Calculated properties

Crystal, Space group, Functional, Remark, Result
C16H12Br2CuN2O2, P-1, r²SCAN+rVV10, -, cell volume V 738.5 Å³; number of atoms in the cell 70
CsRbCl2, No. 166, RPBE, -, "cell volume V (hexagonal axes, 12 atoms) 539.5 Å³; volume per atom 44.96 Å³"
Sc3YAlN5, No. 160, DFT-PBE, -, cell volume V (hexagonal axes) 345.6 Å³; number of atoms in the cell 30
KBe4F9, No. 188, r²SCAN0, -, cell volume V 310.0 Å³; number of atoms in the cell 28
TaAl, No. 187, PET-OMat-S (machine-learned potential), -, cell volume V (2 atoms) 34.46 Å³; volume per atom 17.23 Å³
pentatungsten trisilicide (W5Si3), No. 129, DFT-r2SCAN, -, cell volume V 463.4 Å³; number of formula units Z 4; volume per atom 14.48 Å³
ScGaO3, R3m, DFT-r2SCAN, -, "cell volume V (hexagonal axes, 15 atoms) 165.2 Å³"
CaZrGeO5, P-1, DFT-PBEsol, -, cell volume V 210.9 Å³; number of formula units Z 2
NiPd3Te, No. 139, DFT-r2SCAN, -, cell volume V 325.4 Å³; number of atoms in the cell 20
lead tin tetrafluoride (PbSnF4), No. 20, DFT-r2SCAN, -, cell volume V (24 atoms) 420.7 Å³; volume per atom 17.53 Å³
Cu2Au2Ag, C2/c, HSE03, -, cell volume V 310.5 Å³; number of formula units Z 4
SrVO2Se, No. 123, PET-OMat-S (machine-learned potential), -, cell volume V (5 atoms) 83.19 Å³
Ga12Sn3Sb6Te2S, No. 42, DFT-HSE06, -, cell volume V (96 atoms) 2756 Å³
GeSi14C, No. 156, PET-OMat-S (machine-learned potential), -, cell volume V (Z = 1) 309.4 Å³
SrCaY4O8, No. 216, MACE-MPA-0 (machine-learned potential), -, cell volume V 935.6 Å³; number of atoms in the cell 56
PtPdCuGa, P4mm, DFT-r2SCAN, -, cell volume V (4 atoms) 55.44 Å³
CrReFeAl, No. 47, HSEsol, -, cell volume V 48.46 Å³; number of atoms in the cell 4
MgHF, Pmn21, DFT-r2SCAN, -, cell volume V 63.18 Å³; number of atoms in the cell 6
Al2SeTe2, No. 166, DFT (LDA), -, "cell volume V (hexagonal axes, 15 atoms) 364.8 Å³"
vanadium metal (V), No. 229, DFT-PBEsol, -, cell volume V 25.93 Å³; number of atoms in the cell 2
Y2Zr11C12, No. 147, DFT-r2SCAN, -, cell volume V 1055 Å³; number of atoms in the cell 75; volume per atom 14.07 Å³
Ti2Fe4SnC, No. 123, SevenNet-l3i5 (machine-learned potential), doubtful: it relaxed to a cell whose proportions differ from the given one's by over 8%, cell volume V 96.76 Å³; number of formula units Z 1
MgTaPd6, No. 123, SG4, -, cell volume V 119.2 Å³; number of atoms in the cell 8
MoTc2C2, No. 194, DFT-r2SCAN, -, cell volume V (Z = 2) 110.3 Å³; volume per atom 11.03 Å³